| compound | space group | method | result |
|---|---|---|---|
| Sc4PtCu2Ga | R-3m | PET-OMat-S (machine-learned potential) | cell volume (hexagonal axes, Z = 3) 428.8 Å³ |
| Sc2Cu6Ge | C2/m | GGA-PBEsol | cell volume 254.9 Å³; number of formula units Z 2 |
| Li2TlBiCl6 | Fm-3m | PET-OMAD-S (machine-learned potential) | cell volume 1405 Å³; number of formula units Z 4; volume per atom 35.13 Å³ |
| AlSCl | R3m | HSE06+D3 | cell volume (hexagonal axes) 214.6 Å³; number of formula units Z 3; volume per atom 23.85 Å³ |
| AgVO3·H2O | Pnma | r2SCAN+rVV10 | cell volume 372.8 Å³; number of atoms in the cell 32 |
| In₃PAs₂ | #119 | LAK | cell volume (12 atoms) 346.2 Å³; volume per atom 28.85 Å³ |
| YNi₅ | #191 | GGA-PBEsol | cell volume (Z = 1) 78.17 Å³ |
| YGaO₃ | #167 | SevenNet-l3i5 (machine-learned potential) | cell volume (hexagonal axes, 30 atoms) 341.7 Å³ |
| Zn3Hg5Se4Te4 | P1 | Stillinger-Weber (force field) | cell volume (16 atoms) 459.9 Å³ |
| Sr₃Ca₅ | #139 | r2SCAN+D3(BJ) | cell volume 749.7 Å³; number of formula units Z 2 |
| CaTlSeBr | R3m | r2SCAN+rVV10 | cell volume (hexagonal axes, Z = 3) 370.1 Å³; volume per atom 30.84 Å³ |
| MgSiN2 | P-6m2 | r2SCAN+D3(BJ) | cell volume 51.01 Å³; number of formula units Z 1; volume per atom 12.75 Å³ |
| Ba₅Hg | #12 | r2SCAN meta-GGA | cell volume 1373 Å³; number of atoms in the cell 24; volume per atom 57.22 Å³ |
| Sr₃Al₂As₄ | #12 | HSE06 hybrid DFT | cell volume (18 atoms) 497.3 Å³ |
| SbAlBr₆ | #12 | rev-vdW-DF2 | cell volume (Z = 4) 1082 Å³ |
| Co₂WSi₂ | #139 | GGA-PBEsol | cell volume 121.7 Å³; number of atoms in the cell 10 |
| Hf₂Ni₂SiGe₃ | #38 | GGA-PBEsol | cell volume 242.6 Å³; number of formula units Z 2; volume per atom 15.16 Å³ |
| TaAu₂ | #139 | r2SCAN+rVV10 | cell volume (6 atoms) 103.1 Å³ |
| trigonal Se | - | PBE+D3(BJ) | cell volume 73.30 Å³; number of atoms in the cell 3 |
| K₂LaO₆At | #225 | r2SCAN meta-GGA | cell volume (Z = 4) 652.1 Å³ |
| L12 PtCu₃ | - | BLYP | cell volume (4 atoms) 54.47 Å³; volume per atom 13.62 Å³ |
| Al₇TiW₁₂O₄₈ | #1 | r2SCAN meta-GGA | cell volume 1058 Å³; number of formula units Z 1 |
| Zr₆ZnBi₂ | #189 | r2SCAN meta-GGA | cell volume (9 atoms) 204.8 Å³ |
| CaCu₂In | #51 | SevenNet-l3i5 (machine-learned potential) | cell volume 157.2 Å³; number of atoms in the cell 8; volume per atom 19.65 Å³ |
| Mn₃Sn | #99 | r2SCAN meta-GGA | cell volume (Z = 1) 65.21 Å³; volume per atom 16.30 Å³ |
| Fe₃PtB | #221 | r2SCAN meta-GGA | cell volume 59.55 Å³; number of formula units Z 1 |
| Ir₄Ni | #87 | GGA-PBEsol | cell volume 134.0 Å³; number of formula units Z 2 |
| VMoAlGe₃ | #5 | r2SCAN meta-GGA | cell volume 177.8 Å³; number of atoms in the cell 12; volume per atom 14.82 Å³ |
| Li₂GaBO₄ | #20 | r2SCAN meta-GGA | cell volume 292.2 Å³; number of atoms in the cell 32 |
| famatinite-type Cu₃SbSe₄ | - | PET-OMAD-S (machine-learned potential) | cell volume 353.9 Å³; number of atoms in the cell 16 |
| Cu₃AsSe₄ | #6 | GGA-PBEsol | cell volume 170.0 Å³; number of atoms in the cell 8 |
| AsP₆ | #3 | vdW-DF3-opt2 | cell volume 1018 Å³; number of atoms in the cell 42; volume per atom 24.25 Å³ |